DFT results

crystal, space group, theory, position of the main maximum of −Im(1/ε) in TD-DFT [eV]
Br6 Cs2 Se1, Fm-3m, time-dependent LDA, 20.6
Be3 Ir3 Pt2, P4/mmm, time-dependent r2SCAN, 29.5